Calculated properties

compound, space group, functional, remark, magnetic moment per atom [μ_B/atom], measured
cubic Co2MnGe, "Fm-3m, #225", r²SCAN, -, 1.26, saturation moment per atom 1.27 μB (magnetisation measurement)
trigonal Zn8NbTi3, "P3m1, #156", r²SCAN, -, 0.37, -
Y2ZrZn6, P6/mmm, r²SCAN, -, 0.08, -
orthorhombic TiSmO2N, "Pmc21, #26", r2SCANh, 4f moments left out, 0.00, -